First-principles data

[r²SCAN+rVV10] SrCa2Bi2 (P-3m1), at 600 K: lattice thermal conductivity along the a axis = 1.2 W/(m K), lattice thermal conductivity κ_l in the b direction = 1.2 W/(m K), phonon thermal conductivity parallel to c = 1.3 W/(m K)
[r²SCAN+rVV10] Ca3SbP (Pmmn), at 300 K: lattice thermal conductivity along the a axis = 1.6 W/(m K), lattice thermal conductivity κ_l in the b direction = 1.6 W/(m K), phonon thermal conductivity parallel to c = 1.1 W/(m K)
[r2SCAN meta-GGA] SrSO3 (P21/m), at 300 K: lattice thermal conductivity along the a axis = 3.0 W/(m K), lattice thermal conductivity κ_l in the b direction = 2.4 W/(m K), phonon thermal conductivity parallel to c = 2.1 W/(m K)
[r2SCAN meta-GGA] Cu2HgSnSe2S2 (C2), at 300 K: lattice thermal conductivity along the a axis = 1.6 W/(m K), lattice thermal conductivity κ_l in the b direction = 1.6 W/(m K), phonon thermal conductivity parallel to c = 1.9 W/(m K)
[r²SCAN+rVV10] Y5AgSe8 (F-43m), at 600 K: κ_lat = 0.88 W/(m K), isotopically pure lattice thermal conductivity = 0.88 W/(m K), phonon thermal conductivity for a grain size of 100 nm = 0.72 W/(m K), thermal diffusivity α (lattice only) = 0.62 mm²/s, isochoric heat capacity per unit volume = 1.41 MJ/(m³ K), mode-heat-capacity-weighted average anharmonic linewidth as a percentage of frequency = 5.4
[r2SCAN meta-GGA] Sr2PdSn2O8 (C2/m), at 600 K: κ_lat = 5.0 W/(m K), isotopically pure lattice thermal conductivity = 5.0 W/(m K), phonon thermal conductivity for a grain size of 100 nm = 3.4 W/(m K), thermal diffusivity α (lattice only) = 1.9 mm²/s, isochoric heat capacity per unit volume = 2.66 MJ/(m³ K), mode-heat-capacity-weighted average anharmonic linewidth as a percentage of frequency = 2.5
[r2SCAN meta-GGA] LiInP2O7 (P21), at 600 K: lattice thermal conductivity along the a axis = 1.6 W/(m K), lattice thermal conductivity κ_l in the b direction = 1.6 W/(m K), phonon thermal conductivity parallel to c = 1.6 W/(m K)
[r2SCAN meta-GGA] SrBiO2I (Cmcm), at 300 K: lattice thermal conductivity along the a axis = 3.4 W/(m K), lattice thermal conductivity κ_l in the b direction = 1.1 W/(m K), phonon thermal conductivity parallel to c = 5.1 W/(m K)